Computed values

C2H8BrN (space group C2/c) was studied in r²SCAN with spin–orbit coupling, where its valence-band spin splitting equals 0.00 meV, its valence-band spin-splitting constant equals 0.00 eV Å, its CB spin splitting equals 0.00 meV and its coefficient α of the linear-in-k spin splitting in the conduction band equals 0.00 eV Å.
Within r²SCAN with spin–orbit coupling, C5H6Br2N2 (space group Cmce) is found to have a valence-band spin splitting of 0.00 meV, a valence-band spin-splitting constant of 0.00 eV Å, a CB spin splitting of 0.00 meV and a coefficient α of the linear-in-k spin splitting in the conduction band of 0.00 eV Å.
Within r²SCAN with spin–orbit coupling, MgLaNaTeO6 (space group P2_1/m) is found to have a valence-band spin splitting of 0.00 meV, a valence-band spin-splitting constant of 0.00 eV Å, a CB spin splitting of 0.00 meV and a coefficient α of the linear-in-k spin splitting in the conduction band of 0.00 eV Å.
Within r²SCAN with spin–orbit coupling, ZnHCl (space group P2_1/c) is found to have a valence-band spin splitting of 0.00 meV, a valence-band spin-splitting constant of 0.00 eV Å, a CB spin splitting of 0.00 meV and a coefficient α of the linear-in-k spin splitting in the conduction band of 0.00 eV Å.
Within r²SCAN with spin–orbit coupling, cesium silver magnesium chloride (Cs3AgMg2Cl8) (space group P-3m1) is found to have a valence-band spin splitting of 0.00 meV, a valence-band spin-splitting constant of 0.00 eV Å, a CB spin splitting of 0.00 meV and a coefficient α of the linear-in-k spin splitting in the conduction band of 0.00 eV Å.
Rb2PbCl6 (space group Fm-3m) was studied in r²SCAN with spin–orbit coupling, where its valence-band spin splitting equals 0.00 meV, its valence-band spin-splitting constant equals 0.00 eV Å, its CB spin splitting equals 0.00 meV and its coefficient α of the linear-in-k spin splitting in the conduction band equals 0.00 eV Å.
Within r²SCAN with spin–orbit coupling, barium zirconium oxide (BaZrO3) (space group I4/mcm) is found to have a valence-band spin splitting of 0.00 meV, a valence-band spin-splitting constant of 0.00 eV Å, a conduction-band split-off energy of 0.083 eV, a CB spin splitting of 0.00 meV and a coefficient α of the linear-in-k spin splitting in the conduction band of 0.00 eV Å.
BaSrAg2P2 (space group P-3m1) was studied in r²SCAN with spin–orbit coupling, where its valence-band spin splitting equals 0.00 meV, its valence-band spin-splitting constant equals 0.00 eV Å, its CB spin splitting equals 0.00 meV and its coefficient α of the linear-in-k spin splitting in the conduction band equals 0.00 eV Å.
Within r²SCAN with spin–orbit coupling, Cs2Na2ZnAs2 (space group R-3m) is found to have a valence-band spin splitting of 0.00 meV, a valence-band spin-splitting constant of 0.00 eV Å, a CB spin splitting of 0.00 meV and a coefficient α of the linear-in-k spin splitting in the conduction band of 0.00 eV Å.